Calculations on CuScCl4 (I-4) with r2SCAN+D3(BJ)+SOC yield a cell volume V (Z = 2) of 302.0 Å³.
With HSE06+D3(BJ), we obtain for As4Se3 (R-3m) a conventional cell volume (hexagonal axes) of 442.7 Å³ and a number of formula units Z of 3.
With DFT (PBEsol), we obtain for Cd₂OS (No. 156) a cell volume (4 atoms) of 80.36 Å³.
Calculations on Sc₂SiTe (No. 166) with DFT (PBEsol) (remark: doubtful: it relaxed to a cell whose proportions differ from the given one's by over 8%) yield a volume of the conventional unit cell (hexagonal axes, Z = 3) of 265.9 Å³.
Calculations on Hg₄S₃Se (No. 31) with DFT (r2SCAN) yield a cell volume (16 atoms) of 430.4 Å³.
Calculations on CrNbS₄ (No. 65) with DFT (PBEsol) yield a unit cell volume of 219.7 Å³ and a number of formula units Z of 2.
Calculations on BaSr3Cu2O4Se2 (I4mm) with r2SCAN+rVV10 yield a unit cell volume of 433.6 Å³ and a number of formula units Z of 2.
Calculations on MgNiGa₄ (No. 63) with DFT (r2SCAN) yield a volume of the unit cell of 385.0 Å³ and a number of atoms in the cell of 24.